LiLaTl in P-6m2, No. 187; r2SCAN meta-GGA; total spin moment: 0.23 μB per formula unit
Cs₄Cd₃ in P6₃/m, No. 176; r2SCAN meta-GGA; total spin moment: 0.00 μB per formula unit
ZnHfN2 in P3m1; r2SCAN meta-GGA; total spin moment: 0.00 μB per formula unit
tellurobismuthite (bismuth telluride); r2SCAN+rVV10; total spin moment: 0.00 μB per formula unit